First-principles data

Within BLYP, monoclinic ordered Mg₀.₅Zn₀.₅O (space group Pm) is found to have a cell volume (12 atoms) of 150.9 Å³.
Within PBE+rVV10L, trigonal Re₂Se₃Te (space group P3m1) is found to have a volume of the unit cell of 129.6 Å³, a number of formula units Z of 1 and a volume per atom of 21.60 Å³.
Within r2SCAN, orthorhombic Sr₃CuFe₂O₈ (space group Pmmm) is found to have a unit cell volume (14 atoms) of 167.6 Å³.
tetragonal Hf₂Pt₉Au (space group P4/mmm) was studied in r2SCAN, where its unit-cell volume (Z = 1) equals 192.1 Å³.
Within PET-OMat-S (machine-learned potential), NbAu2 (space group I4/mmm) is found to have a unit cell volume of 107.1 Å³ and a number of atoms in the cell of 6.
Within LDA, chalcopyrite cadmium silicon arsenide is found to have a cell volume V of 368.4 Å³, a number of atoms in the cell of 16 and a volume per atom of 23.03 Å³.
Within r2SCAN+rVV10, rhombohedral Cs₃Pm₃PaS₈ (space group R-3m) is found to have a unit-cell volume (hexagonal axes) of 1447 Å³ and a number of formula units Z of 3.
Within r2SCAN, cubic Sc₃TiRh₄SbTe₃ (space group P-43m) is found to have a volume of the conventional unit cell of 242.5 Å³ and a number of formula units Z of 1.
BaRh12Si6 (space group R-3m) was studied in r2SCAN, where its conventional cell volume (hexagonal axes) equals 877.8 Å³ and its number of atoms in the cell equals 57.
Within LDA, tetragonal Ca₄MgAg (space group P4/mmm) is found to have a unit cell volume of 176.9 Å³ and a number of atoms in the cell of 6.
tetragonal Li₂ZnSiS₄ (space group I-42m) was studied in WC, where its unit cell volume (16 atoms) equals 303.6 Å³.
Within r2SCAN+rVV10, orthorhombic SrLa₂C₆ (space group Fmmm) is found to have a unit cell volume (Z = 4) of 623.9 Å³.
orthorhombic TlSrPOS₃ (space group Pnma) was studied in r2SCAN, where its cell volume (Z = 4) equals 743.1 Å³.
cubic BaSrHf₂O₆ (space group Fm-3m) was studied in r2SCAN, where its cell volume equals 571.2 Å³, its number of formula units Z equals 4 and its volume per atom equals 14.28 Å³.
tetragonal SrCoRuGe₂ (space group I-4m2) was studied in r2SCAN+rVV10, where its unit cell volume equals 181.2 Å³, its number of formula units Z equals 2 and its volume per atom equals 18.12 Å³.
orthorhombic ZrNiAs (space group Cmcm) was studied in r2SCAN+D3(BJ), where its unit cell volume equals 199.2 Å³ and its number of atoms in the cell equals 12.